Simulation summary

According to r2SCAN meta-GGA, sodium magnesium ruthenium oxide (Na3Mg2RuO6) (space group C2/m) has a magnitude of e²qQ/h at the Ru site of 19.6 MHz and a max. NQR freq. (Ru) of 5.63 MHz.
According to r2SCAN meta-GGA, Cs2SrP2O7 (space group C2/c) has a magnitude of e²qQ/h at the Sr site of 32.5 MHz, a max. NQR freq. (Sr) of 5.36 MHz, an EFG tensor eigenvalue Vzz for P of 6.67 ×10²¹ V/m² and an asymmetry parameter of the electric field gradient at P of 0.06.
At the r2SCAN meta-GGA level, ScPd2AuZn2 intermetallic (space group P-3m1) shows a magnitude of e²qQ/h at the Pd site of 34.9 MHz, a max. NQR freq. (Pd) of 10.5 MHz, an EFG tensor eigenvalue Vzz for Zn of 0.33 ×10²¹ V/m², an asymmetry parameter of the electric field gradient at Zn of 0.00, a magnitude of e²qQ/h at the Zn site of 0.977 MHz and a max. NQR freq. (Zn) of 0.293 MHz.
At the r2SCAN meta-GGA level, Nb2CuAs (space group P21/m) shows a magnitude of e²qQ/h at the As site of 11.6 MHz and a max. NQR freq. (As) of 6.35 MHz.